Computed values

Sc$_3$HfN$_4$ (Cmmm, no. 65), wavelength: 633, thickness: 10 by r2SCAN -> lowest plasma energy ħω_p over all polarisations 5.05 eV, intermediate-to-maximum principal plasma frequency ratio 1, optical transmission window width above the lowest-energy plasmon 0.86 eV, reflectivity at 633 nm 1 %, −ε$_1$/ε$_2$ at 633 nm 0.00, CIE L* 34
Ca8Pd (Fm-3m), wavelength: 633, thickness: 10 by PBEsol -> lowest plasma energy ħω_p over all polarisations 2.88 eV, intermediate-to-maximum principal plasma frequency ratio 1, reflectivity at 633 nm 74 %, −ε$_1$/ε$_2$ at 633 nm 1.67, CIE L* 87, a* (+ red, − green) 0.00